Computed values

Task: estimate the r²SCAN's bands fitted to HSE06's (with spin-orbit coupling) result for stannite Cu2ZnSiTe4 in I-42m (temperature: 600, bands: hse06, carriers: electrons, doping: 19).
Answer: HSE06 band gap of the underlying bands, including spin–orbit coupling 0.83 eV